Calculated properties

| compound | symmetry | functional | volume of the conventional unit cell (Z = 1) [Å³] | volume per atom [Å³] |
|---|---|---|---|---|
| InGa5AsSb5 | P3m1 | r2SCAN | 345.5 | 28.80 |